We ran r2SCAN on Sn-119 Moessbauer spectrometry of Y12Zn6Sn (space group No. 204) and found that its isomer shift against CaSnO3 or SnO2 (Sn) is 1.64 mm/s and its quadrupole splitting (Sn) is 0.00 mm/s. When Sn-119 Moessbauer spectrometry of YPt5Sn2 (space group No. 71) is calculated with r2SCAN, the isomer shift against CaSnO3 or SnO2 (Sn) is 1.57 mm/s, the quadrupole splitting (Sn) is 1.56 mm/s, the field gradient Vzz (Sn) is -18.8 ×10²¹ V/m² and the field gradient's asymmetry (Sn) is 0.02. We ran r2SCAN on Sn-119 Moessbauer spectrometry of BaCaSn (space group No. 186) and found that its isomer shift against CaSnO3 or SnO2 (Sn) is 1.82 mm/s, its quadrupole splitting (Sn) is -0.73 mm/s, its field gradient Vzz (Sn) is 8.76 ×10²¹ V/m² and its field gradient's asymmetry (Sn) is 0.00. We ran r2SCAN on Sn-119 Moessbauer spectrometry of LaRh2Sn (space group No. 166) and found that its isomer shift against CaSnO3 or SnO2 (Sn) is 1.61 mm/s, its quadrupole splitting (Sn) is -1.44 mm/s, its field gradient Vzz (Sn) is 17.3 ×10²¹ V/m² and its field gradient's asymmetry (Sn) is 0.00. We ran r²SCAN+rVV10 on Sn-119 Moessbauer spectrometry of Al2SnTe (space group No. 122) and found that its isomer shift against CaSnO3 or SnO2 (Sn) is 1.74 mm/s, its quadrupole splitting (Sn) is 0.06 mm/s, its field gradient Vzz (Sn) is -0.78 ×10²¹ V/m² and its field gradient's asymmetry (Sn) is 0.00. When Sn-119 Moessbauer spectrometry of FeNi9Sn2 (space group No. 123) is calculated with r2SCAN, the isomer shift against CaSnO3 or SnO2 (Sn) is 1.38 mm/s, the quadrupole splitting (Sn) is -0.12 mm/s, the field gradient Vzz (Sn) is 1.43 ×10²¹ V/m² and the field gradient's asymmetry (Sn) is 0.00. We ran r²SCAN+rVV10 on Sn-119 Moessbauer spectrometry of Ga2SnI8 (space group No. 12) and found that its isomer shift against CaSnO3 or SnO2 (Sn) is 4.05 mm/s, its quadrupole splitting (Sn) is 0.15 mm/s, its field gradient Vzz (Sn) is -1.74 ×10²¹ V/m² and its field gradient's asymmetry (Sn) is 0.59. We ran r²SCAN+rVV10 on Sn-119 Moessbauer spectrometry of Cs2RbSnSb2 (space group No. 72) and found that its isomer shift against CaSnO3 or SnO2 (Sn) is 2.66 mm/s, its quadrupole splitting (Sn) is 0.04 mm/s, its field gradient Vzz (Sn) is -0.41 ×10²¹ V/m² and its field gradient's asymmetry (Sn) is 0.74. We ran r2SCAN on Sn-119 Moessbauer spectrometry of Ni5Zn2Sn (space group No. 139) and found that its isomer shift against CaSnO3 or SnO2 (Sn) is 1.30 mm/s, its quadrupole splitting (Sn) is 0.03 mm/s, its field gradient Vzz (Sn) is -0.34 ×10²¹ V/m² and its field gradient's asymmetry (Sn) is 0.00. When the 119Sn Mössbauer spectrum of BaSnAs2 (space group I4/mcm) is calculated with r²SCAN+rVV10, the isomer shift against CaSnO3 or SnO2 (Sn) is 1.81 mm/s, the quadrupole splitting (Sn) is 0.12 mm/s and the field gradient's asymmetry (Sn) is 0.00. We ran r2SCAN on Sn-119 Moessbauer spectrometry of Y2In5Sn (space group No. 55) and found that its isomer shift against CaSnO3 or SnO2 (Sn) is 2.30 mm/s, its quadrupole splitting (Sn) is -1.76 mm/s, its field gradient Vzz (Sn) is 21.2 ×10²¹ V/m² and its field gradient's asymmetry (Sn) is 0.11. We ran r2SCAN on the 119Sn Mössbauer spectrum of Sn2OF2 (space group P42/nmc) and found that its isomer shift against CaSnO3 or SnO2 (Sn) is 3.68 mm/s, its quadrupole splitting (Sn) is 2.62 mm/s, its field gradient Vzz (Sn) is -31.3 ×10²¹ V/m² and its field gradient's asymmetry (Sn) is 0.27.